PtAlF7 (P21/c) by r²SCAN+rVV10 => volume of the conventional unit cell (Z = 4) 410.0 Å³
Y12Bi3AsO28 (C2/m) by r²SCANh => unit cell volume 1174 Å³, number of atoms in the cell 88
W3GeSi5 (Fmm2) by MACE-MPA-0 (machine-learned potential) => unit cell volume (Z = 4) 495.8 Å³
GaAlS3 (Cmc21) by HSE06+D3 => unit cell volume (Z = 4) 375.8 Å³, volume per atom 18.79 Å³
Tl2O (R-3m) by rev-vdW-DF2 => cell volume V (hexagonal axes, Z = 6) 419.7 Å³
ZrMoN2 (P-3m1) by LDA => cell volume 42.21 Å³, number of formula units Z 1, volume per atom 10.55 Å³
LuPdGa (P-62m) by r²SCAN => conventional cell volume 167.6 Å³, number of atoms in the cell 9
Ba3La2Sb4 (P41) by r²SCAN => cell volume 1380 Å³, number of formula units Z 4, volume per atom 38.33 Å³
Zr2HfS2Se4 (P3m1) by rev-vdW-DF2 => volume of the unit cell (Z = 1) 216.9 Å³
ordered Na0.75Li0.25H (Pm-3m) by GGA-PBE => unit cell volume 102.8 Å³, number of atoms in the cell 8, volume per atom 12.85 Å³
AsTe (Fm-3m) by r²SCAN+rVV10 => unit cell volume 203.0 Å³, number of atoms in the cell 8
ordered AlP0.5As0.5 (P3m1) by PET-MAD-S 1.6 (machine-learned potential) => unit cell volume (4 atoms) 86.93 Å³
SrSn2Br6 (C2/m) by rev-vdW-DF2 => unit-cell volume (18 atoms) 582.7 Å³, volume per atom 32.37 Å³
Heusler Cu2NiSn by GGA-PBEsol => unit cell volume (16 atoms) 213.7 Å³
ordered CdSe0.5Te0.5 (R3m) by MACE-MPA-0 (machine-learned potential) => cell volume V (hexagonal axes, 12 atoms) 400.8 Å³
K2NaRuF6 (P21/c) by r²SCAN => unit cell volume 291.8 Å³, number of formula units Z 2, volume per atom 14.59 Å³
InBiSe2 (P4/mmm) by LDA => unit cell volume 103.9 Å³, number of formula units Z 1
MgZnO2 (Cmmm) by r²SCAN => conventional cell volume 197.3 Å³, number of atoms in the cell 16
Tl2SeI4 (I4/mmm) by LDA => volume of the unit cell 512.8 Å³, number of atoms in the cell 14
Al2AsSb (P3m1) by PET-OMat-S (machine-learned potential) => unit cell volume 321.6 Å³, number of atoms in the cell 12, volume per atom 26.80 Å³
SiSn (Pmma) by PET-MAD-S 1.6 (machine-learned potential) => unit cell volume (4 atoms) 108.1 Å³, volume per atom 27.02 Å³
In4PAs2Sb (P-4m2) by PET-OMat-S (machine-learned potential) => unit-cell volume (8 atoms) 243.6 Å³
ordered Ni4Sn0.5Ge0.5 (C2/m) by HSE06 => conventional cell volume 254.5 Å³, number of atoms in the cell 20, volume per atom 12.73 Å³
MnCoAl (I4mm) by r²SCAN => volume of the conventional unit cell (Z = 2) 77.28 Å³